DFT results

HSE06 predicts that Ca3CuNi2(PO4)4 (C2/c) has a calculated direct gap Eg^dir of 4.03 eV.